[r2SCAN meta-GGA] CaCu2GaAl in Imm2, No. 44: plasma energy ħω_p = 6.61 eV, √⟨v_F²⟩ = 8.09 ×10⁵ m/s, ρ·λ = 9.43 ×10⁻¹⁶ Ω m², lowest free-carrier plasma energy = 5.99 eV, highest plasma frequency ωp in any direction = 7.27 eV, ρλ product along the best axis = 8.04 ×10⁻¹⁶ Ω m²
[r2SCAN+rVV10] Nb2NiSe4S2 in C2/m, No. 12: plasma energy ħω_p = 2.04 eV, √⟨v_F²⟩ = 4.28 ×10⁵ m/s, ρ·λ = 53.3 ×10⁻¹⁶ Ω m², lowest free-carrier plasma energy = 0.34 eV, highest plasma frequency ωp in any direction = 3.38 eV, ρλ product along the best axis = 20.0 ×10⁻¹⁶ Ω m²
[r2SCAN meta-GGA] Ag5Ga4Sn in C2/m, No. 12: plasma energy ħω_p = 6.27 eV, √⟨v_F²⟩ = 9.70 ×10⁵ m/s, ρ·λ = 12.8 ×10⁻¹⁶ Ω m², lowest free-carrier plasma energy = 5.30 eV, highest plasma frequency ωp in any direction = 6.87 eV, ρλ product along the best axis = 10.8 ×10⁻¹⁶ Ω m²
[r2SCAN meta-GGA] Sr2Pt4GaSn3 in P-4m2: plasma energy ħω_p = 4.54 eV, √⟨v_F²⟩ = 5.98 ×10⁵ m/s, ρ·λ = 14.8 ×10⁻¹⁶ Ω m², lowest free-carrier plasma energy = 3.06 eV, highest plasma frequency ωp in any direction = 5.12 eV, ρλ product along the best axis = 11.4 ×10⁻¹⁶ Ω m²